Calculated properties

With r2SCAN+rVV10, we obtain for Sn3TeSe8 in R-3m, rhombohedral a molar heat capacity at constant volume at 50 K of 119 J/(mol K), a molar heat capacity at constant volume at 100 K of 221 J/(mol K), a molar heat capacity at constant volume at 200 K of 276 J/(mol K), a molar heat capacity at constant volume at 298 K of 288 J/(mol K), a molar heat capacity at constant volume at 600 K of 296 J/(mol K) and a molar heat capacity at constant volume at 1000 K of 299 J/(mol K). Calculations on Hf2CoGa in P21/m, monoclinic with r2SCAN yield an energy above hull (E_hull) of 82 meV atom⁻¹, an atomization energy per atom of 5.50 eV per atom, a DOS at EF of 0.50 per eV per atom, a band-structure Sommerfeld coefficient γ_band of 4.76 mJ/(mol K²), a volumetric mass density of 11.65 g/cc and a ΔEf with SOC of -0.431 eV per atom. With PBEsol+DMFT, we obtain for D019 MoIr3 an electronic specific-heat coefficient γ of 6.944 mJ/(mol K²). Calculations on vanadium(IV) sulfide (VS2) in Fmm2, orthorhombic with PBEsol+DMFT yield an electronic specific-heat coefficient γ of 11.265 mJ/(mol K²). With r2SCAN, we obtain for FeAl2Se3S in P1, triclinic a molar heat capacity at constant volume at 50 K of 46.2 J/(mol K), a molar heat capacity at constant volume at 100 K of 93.1 J/(mol K), a molar heat capacity at constant volume at 200 K of 140.0 J/(mol K), a molar heat capacity at constant volume at 298 K of 156.8 J/(mol K), a molar heat capacity at constant volume at 600 K of 169.4 J/(mol K) and a molar heat capacity at constant volume at 1000 K of 172.9 J/(mol K). Calculations on a RhCo4Ga5(110) slab in P4/mmm, tetragonal (4.1 Å thick film) with PBEsol+DMFT yield an electronic specific-heat coefficient γ of 101.9 mJ/(mol K²). With PET-MAD, harmonic, on a structure that the potential relaxed and DFT didn't, we obtain for CaAuGaO4 in P21/c, monoclinic a MLIP ratio of the top to the bottom of the first phonon gap (1 if gapless) of 1.03, a vibrational zero-point energy calculated with a machine learning force field of 63.9 meV atom⁻¹ and a vibrational entropy at 298 K by a learned potential of 141.4 J/(mol K). Calculations on K3Pb2PaS6 in C2/m, monoclinic with r2SCAN+rVV10 yield a molar heat capacity at constant volume at 50 K of 109 J/(mol K), a molar heat capacity at constant volume at 100 K of 204 J/(mol K), a molar heat capacity at constant volume at 200 K of 268 J/(mol K), a molar heat capacity at constant volume at 298 K of 284 J/(mol K), a molar heat capacity at constant volume at 600 K of 295 J/(mol K) and a molar heat capacity at constant volume at 1000 K of 298 J/(mol K). Calculations on La3Co in Cmcm, orthorhombic with r2SCAN yield an energy above hull (E_hull) of 78 meV atom⁻¹, an atomization energy per atom of 4.10 eV per atom, a DOS at EF of 1.22 per eV per atom, a band-structure Sommerfeld coefficient γ_band of 11.52 mJ/(mol K²) and a volumetric mass density of 6.45 g/cc. Calculations on Au13Ga2 in P-1, triclinic with r2SCAN yield an energy above hull (E_hull) of 34 meV atom⁻¹, an atomization energy per atom of 3.37 eV per atom, a DOS at EF of 0.29 per eV per atom, a band-structure Sommerfeld coefficient γ_band of 10.2 mJ/(mol K²), a volumetric mass density of 16.65 g/cc and a ΔEf with SOC of -0.027 eV per atom. Calculations on CaRh5As2 in Immm, orthorhombic with r2SCAN yield an energy above hull (E_hull) of 65 meV atom⁻¹, an atomization energy per atom of 4.94 eV per atom, a DOS at EF of 0.57 per eV per atom, a band-structure Sommerfeld coefficient γ_band of 10.72 mJ/(mol K²) and a volumetric mass density of 8.95 g/cc. With r2SCAN, we obtain for Zr5TaZn4 in P4/mmm, tetragonal an energy above hull (E_hull) of 40 meV atom⁻¹, an atomization energy per atom of 4.45 eV per atom, a DOS at EF of 0.57 per eV per atom, a band-structure Sommerfeld coefficient γ_band of 13.4 mJ/(mol K²), a volumetric mass density of 7.90 g/cc and a ΔEf with SOC of -0.220 eV per atom. Calculations on α-zirconium monosilicide (ZrSi) with r2SCAN yield a S_vib at 50 K of 1.8 J/(mol K), a S_vib at 100 K of 10.4 J/(mol K), a S_vib at 200 K of 31.0 J/(mol K), a S_vib at 298 K of 47.2 J/(mol K), a S_vib at 600 K of 79.6 J/(mol K) and a S_vib at 1000 K of 104.6 J/(mol K). With r2SCAN, we obtain for tetragonal yttrium oxide fluoride (YOF) a S_vib at 50 K of 3.3 J/(mol K), a S_vib at 100 K of 15.0 J/(mol K), a S_vib at 200 K of 42.6 J/(mol K), a S_vib at 298 K of 65.1 J/(mol K), a S_vib at 600 K of 112.2 J/(mol K) and a S_vib at 1000 K of 149.4 J/(mol K). With r2SCAN, we obtain for Mg5Pd6Sb in Cmmm, orthorhombic an energy above hull (E_hull) of 7 meV atom⁻¹, an atomization energy per atom of 3.66 eV per atom, a DOS at EF of 0.36 per eV per atom, a band-structure Sommerfeld coefficient γ_band of 10.3 mJ/(mol K²), a volumetric mass density of 7.55 g/cc and a ΔEf with SOC of -0.678 eV per atom. Calculations on CuPtAsSe2 in Cmc21, orthorhombic with r2SCAN yield an energy above hull (E_hull) of 0.0 meV atom⁻¹, an atomization energy per atom of 3.91 eV per atom, a DOS at EF of 0.10 per eV per atom, a band-structure Sommerfeld coefficient γ_band of 1.15 mJ/(mol K²), a volumetric mass density of 8.38 g/cc and a ΔEf with SOC of -0.405 eV per atom. Calculations on Y4AlGe3 in Pmm2, orthorhombic with r2SCAN yield an energy above hull (E_hull) of 33 meV atom⁻¹, an atomization energy per atom of 4.85 eV per atom, a DOS at EF of 0.55 per eV per atom, a band-structure Sommerfeld coefficient γ_band of 10.24 mJ/(mol K²) and a volumetric mass density of 5.36 g/cc. With PBEsol+DMFT, we obtain for LaCoP in I41md, tetragonal ((001) in-plane biaxial strain of +1.6%) an electronic specific-heat coefficient γ of 12.831 mJ/(mol K²). Calculations on CoCu2Al in R3m, rhombohedral with PBEsol+DMFT yield an electronic specific-heat coefficient γ of 11.688 mJ/(mol K²). Calculations on CsGdZnSe3 in Cmcm, orthorhombic with r2SCAN+rVV10 yield a S_vib at 50 K of 44.4 J/(mol K), a S_vib at 100 K of 109.2 J/(mol K), a S_vib at 200 K of 198.6 J/(mol K), a S_vib at 298 K of 255.6 J/(mol K), a S_vib at 600 K of 358.2 J/(mol K) and a S_vib at 1000 K of 434.4 J/(mol K). Calculations on AlB2-type magnesium diboride with PBEsol with the coupling to phonons yield a Sommerfeld coefficient of 2.59 mJ/(mol K²). When it is measured, the Sommerfeld coefficient is 2.529 mJ/(mol K²) (polycrystal, specific heat). With r2SCAN, we obtain for La2Ni2Sn3 in Cmcm, orthorhombic an energy above hull (E_hull) of 92 meV atom⁻¹, an atomization energy per atom of 4.44 eV per atom, a DOS at EF of 0.47 per eV per atom, a band-structure Sommerfeld coefficient γ_band of 7.77 mJ/(mol K²), a volumetric mass density of 7.60 g/cc and a ΔEf with SOC of -0.592 eV per atom. Calculations on CaLaRhNi in Amm2, orthorhombic with PBEsol+DMFT yield an electronic specific-heat coefficient γ of 3.096 mJ/(mol K²). With r2SCAN, we obtain for Sr2LaF8 in Immm, orthorhombic a molar heat capacity at constant volume at 50 K of 55 J/(mol K), a molar heat capacity at constant volume at 100 K of 141 J/(mol K), a molar heat capacity at constant volume at 200 K of 222 J/(mol K), a molar heat capacity at constant volume at 298 K of 249 J/(mol K), a molar heat capacity at constant volume at 600 K of 267 J/(mol K) and a molar heat capacity at constant volume at 1000 K of 272 J/(mol K). Calculations on Co3Be2B in Cmmm with r2SCAN, harmonic, at constant volume yield a harmonic vibrational heat capacity at 298 K calculated with r2SCAN of 114.0 J/(mol K). With r2SCAN, we obtain for WMnAs2 in Pmn21, orthorhombic an energy above hull (E_hull) of 83 meV atom⁻¹, an atomization energy per atom of 4.42 eV per atom, a DOS at EF of 0.27 per eV per atom, a band-structure Sommerfeld coefficient γ_band of 2.60 mJ/(mol K²), a volumetric mass density of 10.01 g/cc and a ΔEf with SOC of -0.169 eV per atom. Calculations on MnNi3Al4 in Pmmm, orthorhombic with r2SCAN yield an energy above hull (E_hull) of 46 meV atom⁻¹, an atomization energy per atom of 4.49 eV per atom, a DOS at EF of 0.41 per eV per atom, a band-structure Sommerfeld coefficient γ_band of 7.76 mJ/(mol K²) and a volumetric mass density of 5.79 g/cc. With PET-OMAD-S (machine-learned potential), we obtain for MgAs2O6 in P-31m, trigonal a frequency of the lowest Γ-point optical mode (negative values denote imaginary frequencies) of 186.3 cm^-1, an orientation-averaged linear thermal expansion coefficient αL(300 K) of 8.321 ppm/K, an α⊥c(300 K) of 6.123 ppm/K, a c-axis coefficient of thermal expansion (CTE) at 300 K of 12.72 ppm/K, a Grüneisen parameter at 300 K of 1.147 and a molar heat capacity at constant pressure and 300 K of 156.69 J/(mol K). Calculations on Mg3ZnO4 in R-3m, rhombohedral with r2SCAN yield a S_vib at 50 K of 2.4 J/(mol K), a S_vib at 100 K of 18.4 J/(mol K), a S_vib at 200 K of 72.8 J/(mol K), a S_vib at 298 K of 126.4 J/(mol K), a S_vib at 600 K of 246.4 J/(mol K) and a S_vib at 1000 K of 344.0 J/(mol K). With PBEsol+DMFT, we obtain for Co3Al3Si in R-3m an electronic specific-heat coefficient γ of 19.404 mJ/(mol K²). With r2SCAN, we obtain for BaFe2OS2 in Pmmn, orthorhombic a S_vib at 50 K of 19.8 J/(mol K), a S_vib at 100 K of 60.0 J/(mol K), a S_vib at 200 K of 129.6 J/(mol K), a S_vib at 298 K of 180.6 J/(mol K), a S_vib at 600 K of 279.0 J/(mol K) and a S_vib at 1000 K of 354.0 J/(mol K). Calculations on Sc3Mg6Ag in P21/m, monoclinic with r2SCAN yield an energy above hull (E_hull) of 33 meV atom⁻¹, an atomization energy per atom of 2.57 eV per atom, a DOS at EF of 0.55 per eV per atom, a band-structure Sommerfeld coefficient γ_band of 13.0 mJ/(mol K²) and a volumetric mass density of 2.92 g/cc.